First-principles data

r2SCAN predicts that NASICON-type sodium zirconium phosphate has a lattice vibrational free energy at 50 K of 88 meV per atom, a lattice vibrational free energy at 100 K of 86 meV per atom, a lattice vibrational free energy at 200 K of 78 meV per atom, a lattice vibrational free energy at 298 K of 62 meV per atom, a lattice vibrational free energy at 600 K of -17 meV per atom and a lattice vibrational free energy at 1000 K of -173 meV per atom.
r2SCAN gives CuRhO2 (space group P63/mmc) a lattice vibrational free energy at 50 K of 69 meV per atom, a lattice vibrational free energy at 100 K of 67 meV per atom, a lattice vibrational free energy at 200 K of 57 meV per atom, a lattice vibrational free energy at 298 K of 40 meV per atom, a lattice vibrational free energy at 600 K of -46 meV per atom and a lattice vibrational free energy at 1000 K of -216 meV per atom.
r2SCAN+U gives RhFeF$_{6}$ (space group R-3) a lattice vibrational free energy at 50 K of 58 meV per atom, a lattice vibrational free energy at 100 K of 56 meV per atom, a lattice vibrational free energy at 200 K of 47 meV per atom, a lattice vibrational free energy at 298 K of 29 meV per atom, a lattice vibrational free energy at 600 K of -64 meV per atom and a lattice vibrational free energy at 1000 K of -244 meV per atom.
r2SCAN+rVV10 gives VTe (space group P4/nmm) a lattice vibrational free energy at 50 K of 31 meV per atom, a lattice vibrational free energy at 100 K of 26 meV per atom, a lattice vibrational free energy at 200 K of 5 meV per atom, a lattice vibrational free energy at 298 K of -26 meV per atom, a lattice vibrational free energy at 600 K of -166 meV per atom and a lattice vibrational free energy at 1000 K of -410 meV per atom.
r2SCAN gives ZnBa$_{2}$S$_{2}$F$_{2}$ (space group P-4m2) a lattice vibrational free energy at 50 K of 32 meV per atom, a lattice vibrational free energy at 100 K of 28 meV per atom, a lattice vibrational free energy at 200 K of 10 meV per atom, a lattice vibrational free energy at 298 K of -19 meV per atom, a lattice vibrational free energy at 600 K of -151 meV per atom and a lattice vibrational free energy at 1000 K of -385 meV per atom.
r2SCAN+rVV10 predicts that Hf$_{3}$Te$_{2}$ (space group I4/mmm) has a lattice vibrational free energy at 50 K of 21 meV per atom, a lattice vibrational free energy at 100 K of 16 meV per atom, a lattice vibrational free energy at 200 K of -10 meV per atom, a lattice vibrational free energy at 298 K of -47 meV per atom, a lattice vibrational free energy at 600 K of -204 meV per atom and a lattice vibrational free energy at 1000 K of -473 meV per atom.
r2SCAN predicts that BaCaH$_{2}$P$_{2}$O$_{8}$ (space group P2$_{1}$/c) has a lattice vibrational free energy at 50 K of 114 meV per atom, a lattice vibrational free energy at 100 K of 112 meV per atom, a lattice vibrational free energy at 200 K of 104 meV per atom, a lattice vibrational free energy at 298 K of 89 meV per atom, a lattice vibrational free energy at 600 K of 15 meV per atom and a lattice vibrational free energy at 1000 K of -131 meV per atom.
r2SCAN predicts that NbCu$_{3}$Se$_{3}$S (space group R3m) has a lattice vibrational free energy at 50 K of 31 meV per atom, a lattice vibrational free energy at 100 K of 27 meV per atom, a lattice vibrational free energy at 200 K of 7 meV per atom, a lattice vibrational free energy at 298 K of -23 meV per atom, a lattice vibrational free energy at 600 K of -160 meV per atom and a lattice vibrational free energy at 1000 K of -400 meV per atom.
r2SCAN+U predicts that MnBi$_{12}$O$_{20}$ (space group C2) has a lattice vibrational free energy at 50 K of 48 meV per atom, a lattice vibrational free energy at 100 K of 44 meV per atom, a lattice vibrational free energy at 200 K of 28 meV per atom, a lattice vibrational free energy at 298 K of 2 meV per atom, a lattice vibrational free energy at 600 K of -116 meV per atom and a lattice vibrational free energy at 1000 K of -330 meV per atom.
r2SCAN+U predicts that ZnFeP$_{2}$O$_{8}$ (space group P2$_{1}$/m) has a lattice vibrational free energy at 50 K of 84 meV per atom, a lattice vibrational free energy at 100 K of 83 meV per atom, a lattice vibrational free energy at 200 K of 75 meV per atom, a lattice vibrational free energy at 298 K of 61 meV per atom, a lattice vibrational free energy at 600 K of -16 meV per atom and a lattice vibrational free energy at 1000 K of -170 meV per atom.
r2SCAN gives MgAl$_{2}$O$_{4}$ (magnesium aluminate) (space group P3m1) a lattice vibrational free energy at 50 K of 88 meV per atom, a lattice vibrational free energy at 100 K of 88 meV per atom, a lattice vibrational free energy at 200 K of 84 meV per atom, a lattice vibrational free energy at 298 K of 76 meV per atom, a lattice vibrational free energy at 600 K of 17 meV per atom and a lattice vibrational free energy at 1000 K of -114 meV per atom.
r2SCAN+rVV10 gives ZnInGeAs3 (space group Cm) a lattice vibrational free energy at 50 K of 30 meV per atom, a lattice vibrational free energy at 100 K of 25 meV per atom, a lattice vibrational free energy at 200 K of 5 meV per atom, a lattice vibrational free energy at 298 K of -27 meV per atom, a lattice vibrational free energy at 600 K of -166 meV per atom and a lattice vibrational free energy at 1000 K of -411 meV per atom.
r2SCAN predicts that TiMgTeO$_{6}$ (space group P-31c) has a lattice vibrational free energy at 50 K of 75 meV per atom, a lattice vibrational free energy at 100 K of 74 meV per atom, a lattice vibrational free energy at 200 K of 68 meV per atom, a lattice vibrational free energy at 298 K of 55 meV per atom, a lattice vibrational free energy at 600 K of -20 meV per atom and a lattice vibrational free energy at 1000 K of -173 meV per atom.
r2SCAN gives K3B6O10Cl (space group R3m) a lattice vibrational free energy at 50 K of 108 meV per atom, a lattice vibrational free energy at 100 K of 107 meV per atom, a lattice vibrational free energy at 200 K of 98 meV per atom, a lattice vibrational free energy at 298 K of 84 meV per atom, a lattice vibrational free energy at 600 K of 14 meV per atom and a lattice vibrational free energy at 1000 K of -128 meV per atom.
r2SCAN predicts that RhBiSr$_{3}$O$_{6}$ (space group R-3c) has a lattice vibrational free energy at 50 K of 49 meV per atom, a lattice vibrational free energy at 100 K of 47 meV per atom, a lattice vibrational free energy at 200 K of 34 meV per atom, a lattice vibrational free energy at 298 K of 12 meV per atom, a lattice vibrational free energy at 600 K of -94 meV per atom and a lattice vibrational free energy at 1000 K of -293 meV per atom.
r2SCAN predicts that Hf$_{2}$La$_{2}$O$_{5}$Se$_{2}$ (space group I4/mmm) has a lattice vibrational free energy at 50 K of 48 meV per atom, a lattice vibrational free energy at 100 K of 46 meV per atom, a lattice vibrational free energy at 200 K of 31 meV per atom, a lattice vibrational free energy at 298 K of 8 meV per atom, a lattice vibrational free energy at 600 K of -103 meV per atom and a lattice vibrational free energy at 1000 K of -308 meV per atom.
r2SCAN+rVV10 predicts that vacancy-ordered double perovskite Rb2ZrCl6 (space group Fm-3m) has a lattice vibrational free energy at 50 K of 24 meV per atom, a lattice vibrational free energy at 100 K of 17 meV per atom, a lattice vibrational free energy at 200 K of -10 meV per atom, a lattice vibrational free energy at 298 K of -48 meV per atom, a lattice vibrational free energy at 600 K of -208 meV per atom and a lattice vibrational free energy at 1000 K of -480 meV per atom.
r2SCAN+U+rVV10 predicts that MnF$_{4}$ (manganese tetrafluoride) (space group P2$_{1}$/c) has a lattice vibrational free energy at 50 K of 65 meV per atom, a lattice vibrational free energy at 100 K of 63 meV per atom, a lattice vibrational free energy at 200 K of 53 meV per atom, a lattice vibrational free energy at 298 K of 35 meV per atom, a lattice vibrational free energy at 600 K of -55 meV per atom and a lattice vibrational free energy at 1000 K of -231 meV per atom.
r2SCAN gives YP3O9 (space group Cc) a lattice vibrational free energy at 50 K of 97 meV per atom, a lattice vibrational free energy at 100 K of 96 meV per atom, a lattice vibrational free energy at 200 K of 87 meV per atom, a lattice vibrational free energy at 298 K of 72 meV per atom, a lattice vibrational free energy at 600 K of -3 meV per atom and a lattice vibrational free energy at 1000 K of -152 meV per atom.
r2SCAN+rVV10 gives Ba$_{2}$P$_{7}$I (space group P2$_{1}$/m) a lattice vibrational free energy at 50 K of 40 meV per atom, a lattice vibrational free energy at 100 K of 35 meV per atom, a lattice vibrational free energy at 200 K of 16 meV per atom, a lattice vibrational free energy at 298 K of -13 meV per atom, a lattice vibrational free energy at 600 K of -142 meV per atom and a lattice vibrational free energy at 1000 K of -371 meV per atom.
r2SCAN+rVV10 gives SrAl$_{2}$Cl$_{8}$ (strontium tetrachloroaluminate) (space group P2/c) a lattice vibrational free energy at 50 K of 36 meV per atom, a lattice vibrational free energy at 100 K of 31 meV per atom, a lattice vibrational free energy at 200 K of 10 meV per atom, a lattice vibrational free energy at 298 K of -21 meV per atom, a lattice vibrational free energy at 600 K of -157 meV per atom and a lattice vibrational free energy at 1000 K of -396 meV per atom.
r2SCAN+U gives CrSnRuO6 (space group P42nm) a lattice vibrational free energy at 50 K of 74 meV per atom, a lattice vibrational free energy at 100 K of 73 meV per atom, a lattice vibrational free energy at 200 K of 66 meV per atom, a lattice vibrational free energy at 298 K of 53 meV per atom, a lattice vibrational free energy at 600 K of -22 meV per atom and a lattice vibrational free energy at 1000 K of -176 meV per atom.
r2SCAN gives GaCr4Se8 (space group F-43m) a lattice vibrational free energy at 50 K of 30 meV per atom, a lattice vibrational free energy at 100 K of 26 meV per atom, a lattice vibrational free energy at 200 K of 7 meV per atom, a lattice vibrational free energy at 298 K of -23 meV per atom, a lattice vibrational free energy at 600 K of -159 meV per atom and a lattice vibrational free energy at 1000 K of -398 meV per atom.
r2SCAN gives Li$_{4}$FeN$_{2}$ (lithium nitridoferrate(II)) (space group P-1) a lattice vibrational free energy at 50 K of 71 meV per atom, a lattice vibrational free energy at 100 K of 70 meV per atom, a lattice vibrational free energy at 200 K of 63 meV per atom, a lattice vibrational free energy at 298 K of 49 meV per atom, a lattice vibrational free energy at 600 K of -30 meV per atom and a lattice vibrational free energy at 1000 K of -188 meV per atom.